Computed values

With HSE06+SOC, we obtain for hole carriers in MgHg$_2$Te$_3$ [Cc] a (S²σ/τ)_max at T = 300 K of 5.6 ×10¹⁰ W/(m K² s), a (S²σ/τ)_max at T = 600 K of 16 ×10¹⁰ W/(m K² s) and a (S²σ/τ)_max at T = 900 K of 29 ×10¹⁰ W/(m K² s).

Calculations on S vacancy in AgCu2SbS4 [I-42m] (in the growth that favours it most) with r2SCAN with HSE06 band edges (remark: further charges may be stable) yield a formation energy in the 0 charge state with the Fermi level at the valence band maximum of 0.65 eV.

Calculations on Pt$_3$O$_8$ [R-3] with vdW-DF2 yield a theoretical E$_g$ of 0.0 eV.

With GGA-PBEsol, we obtain for Ir$_4$Tl$_4$AlB [C2/m] an enthalpy of formation of 0.0 eV/atom.

Calculations on CaNb2O(P4O13)(P2O7) [C2/m] with r²SCAN yield a theoretical smallest valence-to-conduction band separation at the same k-point of 2.98 eV.

With TM, we obtain for rhombohedral bismuth iron oxide (shear strain of +5.4% between the [0001] and [11-20] directions) a net magnetic moment μ of 0.0 μ_B/atom. As measured, BiFeO3 (perovskite) has a saturation moment per atom of 0.01 μB (in a saturating field, 5 K, weak ferromagnetism of canted antiferromagnet, epitaxial film, SQUID magnetometry).

Calculations on the (001) surface of YWC2 [Pnma] with GGA-PBEsol yield a workfunction of 4.5 eV.

Calculations on LaRh$_2$Sb [R-3m] with r²SCAN yield a volume of 22 Å3/atom.